CsBe4B3O9 [Pnma, no. 62]
functional: DFT (r2SCAN)
rms displacement at 298 K (B, a): 0.071 Å
rms displacement at 298 K (B, b): 0.068 Å
rms displacement at 298 K (B, c): 0.077 Å
rms displacement at 298 K (O, a): 0.080 Å
rms displacement at 298 K (O, b): 0.073 Å
rms displacement at 298 K (O, c): 0.094 Å

alpha-Ni2P2O7
functional: r2SCAN+U
rms displacement at 298 K (O, a): 0.084 Å
rms displacement at 298 K (O, b): 0.081 Å
rms displacement at 298 K (O, c): 0.089 Å

CsB3O5 [P212121]
functional: DFT (r2SCAN)
rms displacement at 298 K (Cs, a): 0.136 Å
rms displacement at 298 K (Cs, b): 0.158 Å
rms displacement at 298 K (Cs, c): 0.175 Å
rms displacement at 298 K (B, a): 0.117 Å
rms displacement at 298 K (B, b): 0.083 Å
rms displacement at 298 K (B, c): 0.114 Å

RhZnF7 [Imma, no. 74]
functional: DFT (r2SCAN)
rms displacement at 298 K (F, a): 0.150 Å
rms displacement at 298 K (F, b): 0.168 Å
rms displacement at 298 K (F, c): 0.176 Å

CoAgPO4 [P-1, no. 2]
functional: r2SCAN+U
rms displacement at 298 K (P, a): 0.081 Å
rms displacement at 298 K (P, b): 0.071 Å
rms displacement at 298 K (P, c): 0.074 Å
rms displacement at 298 K (O, a): 0.114 Å
rms displacement at 298 K (O, b): 0.092 Å
rms displacement at 298 K (O, c): 0.099 Å

CrAsO4 [Imma]
functional: r2SCAN+U
rms displacement at 298 K (Cr, a): 0.063 Å
rms displacement at 298 K (Cr, b): 0.058 Å
rms displacement at 298 K (Cr, c): 0.063 Å
rms displacement at 298 K (As, a): 0.069 Å
rms displacement at 298 K (As, b): 0.058 Å
rms displacement at 298 K (As, c): 0.061 Å

Al2GaCo3 [P4/mmm, no. 123]
functional: DFT (r2SCAN)
rms displacement at 298 K (Co, c): 0.059 Å
rms displacement at 298 K (Co, perpendicular to c): 0.060 Å
rms displacement at 298 K (Ga, c): 0.061 Å
rms displacement at 298 K (Ga, perpendicular to c): 0.062 Å
rms displacement at 298 K (Al, c): 0.061 Å
rms displacement at 298 K (Al, perpendicular to c): 0.063 Å

Re2SrBa3O9 [P6_3/m, no. 176]
functional: DFT (r2SCAN)
rms displacement at 298 K (O, c): 0.109 Å
rms displacement at 298 K (O, perpendicular to c): 0.108 Å